Task: estimate the r2SCAN+rVV10 result for C28H28Br2N4O10Zn [P-1, triclinic].
Answer: volume of the conventional unit cell (73 atoms) 713.2 Å³

Q: What does MACE-MPA-0 (a learned potential that was trained on PBE), at its own relaxed structure and not DFT's give for RhHo [Pm-3m, cubic]?
A: The volume of the conventional unit cell is 39.62 Å³ and the number of atoms in the cell is 2.

Q: What does MACE-MPA-0 (machine-learned potential) give for TaZrCSi [P4/mmm, tetragonal]?
A: The volume of the conventional unit cell is 60.43 Å³, the number of atoms in the cell is 4 and the volume per atom is 15.11 Å³.

Task: estimate the r2SCAN meta-GGA result for Y2Eu2Se5 [I4/mmm, tetragonal].
Answer: volume of the conventional unit cell 494.5 Å³ and number of atoms in the cell 18

Q: What does r2SCAN meta-GGA give for Mn5Ge2P [Cmcm, orthorhombic]?
A: The volume of the conventional unit cell (32 atoms) is 427.8 Å³.

Q: What does DFT (PBE) give for ZrHf2GeO8 [Pmm2, orthorhombic]?
A: The volume of the conventional unit cell is 134.2 Å³ and the number of formula units Z is 1.

Q: What does r2SCAN+rVV10 give for Ni3B2O6 kotoite?
A: The volume of the conventional unit cell is 196.9 Å³ and the number of atoms in the cell is 22.

Task: estimate the r2SCAN meta-GGA result for Ir4Ni5 [I4/mmm, tetragonal].
Answer: volume of the conventional unit cell (18 atoms) 222.1 Å³

Task: estimate the DFT (PBE) result for ZnCdS2 [P-4m2, tetragonal].
Answer: volume of the conventional unit cell 91.79 Å³, number of formula units Z 1 and volume per atom 22.95 Å³

Task: estimate the r2SCAN meta-GGA result for Li4OsTaO7 [P1].
Answer: volume of the conventional unit cell (13 atoms) 128.7 Å³

Task: estimate the SCAN result for ScNi4Ga [F-43m].
Answer: volume of the conventional unit cell 297.4 Å³, number of atoms in the cell 24 and volume per atom 12.39 Å³

Task: estimate the PET-OMat-S (machine-learned potential) result for CdSiN2 [R3m, rhombohedral].
Answer: volume of the conventional unit cell (hexagonal axes, Z = 3) 150.2 Å³ and volume per atom 12.51 Å³

Q: What does r2SCAN+rVV10 give for CuSi2O5 [Imm2, orthorhombic]?
A: The volume of the conventional unit cell is 450.6 Å³ and the number of atoms in the cell is 32.

Task: estimate the Stillinger-Weber (force field) result for HgTe [P6_422, hexagonal].
Answer: volume of the conventional unit cell 188.0 Å³ and number of atoms in the cell 6

Task: estimate the r2SCAN meta-GGA result for SnO2 [P4_2/nmc, tetragonal].
Answer: volume of the conventional unit cell (6 atoms) 68.40 Å³

Task: estimate the r2SCAN meta-GGA result for SnAlGaMgN4 [I-4, tetragonal].
Answer: volume of the conventional unit cell (16 atoms) 196.3 Å³

Task: estimate the r2SCAN+rVV10 result for BaSn2S3 [P21/m].
Answer: volume of the conventional unit cell (36 atoms) 969.1 Å³

Task: estimate the r2SCAN meta-GGA result for Ho2Fe3Al [R-3m].
Answer: volume of the conventional unit cell (hexagonal axes, Z = 3) 306.4 Å³ and volume per atom 17.02 Å³

Q: What does GFN1-xTB (tight binding) give for Pt?
A: The volume of the conventional unit cell (4 atoms) is 69.14 Å³.

Task: estimate the DFT (PBEsol) result for Al4Sb3As [P-43m, cubic].
Answer: volume of the conventional unit cell 221.1 Å³ and number of formula units Z 1

Task: estimate the AM05 result for GaAu2CdBa [I-4m2, tetragonal].
Answer: volume of the conventional unit cell (Z = 2) 237.7 Å³

Task: estimate the DFT (PBEsol) result for Zn3Mn3C [Pbcm, orthorhombic].
Answer: volume of the conventional unit cell 310.0 Å³ and number of atoms in the cell 28

Q: What does r2SCAN+SOC give for Pt6SiGe [I-42m]?
A: The volume of the conventional unit cell is 239.9 Å³ and the number of atoms in the cell is 16.

Q: What does r2SCAN meta-GGA give for NbBiPb2O6 [I4/m, tetragonal]?
A: The volume of the conventional unit cell is 299.6 Å³, the number of formula units Z is 2 and the volume per atom is 14.98 Å³.